1. Hf2ZrIn [P4/mmm]: DFT (r2SCAN) energy above hull (E_hull) 6 meV per atom, energy of cohesion 5.42 eV/atom, density of states at the Fermi level 0.75 per eV per atom, unrenormalized Sommerfeld coefficient γ0 7.12 mJ/(mol K²), ρ 10.75 g cm⁻³, E_form (SOC) -0.217 eV/atom
2. Mn5In3O12 [P1]: r²SCAN+U energy above hull (E_hull) 58 meV per atom, density of states at the Fermi level 0.13 per eV per atom, unrenormalized Sommerfeld coefficient γ0 6.4 mJ/(mol K²), ρ 6.34 g cm⁻³
3. MgPd5Ag4 [P4/mmm]: DFT (r2SCAN) energy above hull (E_hull) 35 meV per atom, energy of cohesion 3.57 eV/atom, density of states at the Fermi level 0.21 per eV per atom, unrenormalized Sommerfeld coefficient γ0 4.9 mJ/(mol K²), ρ 10.26 g cm⁻³
4. Sr3RhAg2 [Pnma]: DFT (r2SCAN) energy above hull (E_hull) 16 meV per atom, energy of cohesion 3.02 eV/atom, density of states at the Fermi level 0.65 per eV per atom, unrenormalized Sommerfeld coefficient γ0 9.24 mJ/(mol K²), ρ 5.33 g cm⁻³